DFT results

Crystal; Symmetry; Theory; Result
monoclinic Ba4CuN3; C2/m, monoclinic; DFT-r2SCAN; mean atomic volume 24.1 A^3/atom
CaY3Mg8; P3m1; DFT-r2SCAN; "Ca-3d N(EF) per eV per Ca atom 0.66; Y-4d N(EF) per eV per Y atom 1.65"